We ran r2SCAN+U with independent particles and r2SCAN+U's gap on popovite (Cu5O2(AsO4)2) and found that its spread of the onset of absorption between polarisations is 0.08 eV, its electronic permittivity by independent particles is 4.53, its absorption coefficient at 589 nm is 2.65 per μm and its limiting solar efficiency of a film 50 nm thick is 9.9 %.
When dibarium trisilicate (P21/c, no. 14) (gap: HSE06, wavelength: 589, thickness: 500) is calculated with r2SCAN with independent particles and HSE06's gap, the spread of the onset of absorption between polarisations is 0.84 eV, the absorption coefficient at 589 nm is 0.00 per μm, the limiting solar efficiency of a film 500 nm thick is 0.0 %, the electronic permittivity by independent particles is 2.63 and the Abbe number is 68.3.
When potassium dititanate (C2/m, no. 12) (gap: HSE06, wavelength: 589, thickness: 500) is calculated with r2SCAN with independent particles and HSE06's gap, the spread of the onset of absorption between polarisations is 0.59 eV, the absorption coefficient at 589 nm is 0.00 per μm, the limiting solar efficiency of a film 500 nm thick is 0.0 %, the electronic permittivity by independent particles is 3.34 and the Abbe number is 32.5.
When iron(II,III) oxide (P41, no. 76) is calculated with r2SCAN+U with independent particles and r2SCAN+U's gap, the spread of the onset of absorption between polarisations is 0.04 eV, the electronic permittivity by independent particles is 6.21, the absorption coefficient at 589 nm is 0.09 per μm and the limiting solar efficiency of a film 30 nm thick is 7.4 %.